{"formula": "Sc3Zr3IrTe2", "sg": "P-62m", "xc": "PBEsol with spin–orbit coupling", "plasma energy ħω_p along a [eV]": 1.8, "ω_p (E ∥ c) [eV]": 4.1}
{"formula": "tetragonal TiSc4N5", "sg": "I4/mmm, no. 139", "xc": "r2SCAN", "ω_p [eV]": 3.6, "square root of the mean-square Fermi velocity [×10⁶ m/s]": 0.59, "spin-summed density of states at the Fermi energy [per eV per atom]": 0.15, "EPC constant λ": 0.40, "transport e-ph coupling strength (λ_tr)": 0.55, "phonon energy at which the cumulative transport electron-phonon coupling reaches half its total [meV]": 32}
{"formula": "Ti4PdZn", "sg": "P4/mmm", "xc": "r2SCAN", "ω_p [eV]": 3.6, "square root of the mean-square Fermi velocity [×10⁶ m/s]": 0.33, "spin-summed density of states at the Fermi energy [per eV per atom]": 0.72, "EPC constant λ": 0.41, "transport e-ph coupling strength (λ_tr)": 0.44, "phonon energy at which the cumulative transport electron-phonon coupling reaches half its total [meV]": 16}
{"formula": "tetragonal HfGeS", "sg": "P4/nmm, no. 129", "xc": "r2SCAN", "plasma energy ħω_p along a [eV]": 3.7, "ω_p (E ∥ c) [eV]": 1.1}
{"formula": "orthorhombic Ti2HfN", "sg": "Cmmm, no. 65", "xc": "PBEsol with spin–orbit coupling", "ω_p [eV]": 3.5, "square root of the mean-square Fermi velocity [×10⁶ m/s]": 0.43, "Allen–Dynes logarithmically averaged phonon energy [meV]": 27, "Allen–Dynes root-mean-square phonon frequency ω_2 [meV]": 37, "electron-phonon coupling constant λ times mean square phonon energy [meV²]": 280, "λ-weighted median phonon energy [meV]": 29}
{"formula": "orthorhombic SnCa", "sg": "Cmcm, no. 63", "xc": "r2SCAN", "ω_p [eV]": 2.9, "square root of the mean-square Fermi velocity [×10⁶ m/s]": 0.50, "spin-summed density of states at the Fermi energy [per eV per atom]": 0.39, "EPC constant λ": 0.29, "transport e-ph coupling strength (λ_tr)": 0.28, "phonon energy at which the cumulative transport electron-phonon coupling reaches half its total [meV]": 15}
{"formula": "hexagonal Cu2Pt3Ba", "sg": "P6/mmm, no. 191", "xc": "PBEsol with spin–orbit coupling", "ω_p [eV]": 3.0, "square root of the mean-square Fermi velocity [×10⁶ m/s]": 0.36, "Allen–Dynes logarithmically averaged phonon energy [meV]": 11, "Allen–Dynes root-mean-square phonon frequency ω_2 [meV]": 13, "electron-phonon coupling constant λ times mean square phonon energy [meV²]": 39, "λ-weighted median phonon energy [meV]": 11}
{"formula": "Sc3Zr5N8", "sg": "R-3m", "xc": "r2SCAN", "ω_p [eV]": 6.6, "square root of the mean-square Fermi velocity [×10⁶ m/s]": 0.85, "Allen–Dynes logarithmically averaged phonon energy [meV]": 36, "Allen–Dynes root-mean-square phonon frequency ω_2 [meV]": 43, "electron-phonon coupling constant λ times mean square phonon energy [meV²]": 1100, "λ-weighted median phonon energy [meV]": 34}